Simulation summary

| formula | space group | functional | unit-cell volume (Z = 4) [Å³] |
|---|---|---|---|
| BiTe | No. 225 | r2SCAN+D3(BJ) | 265.0 |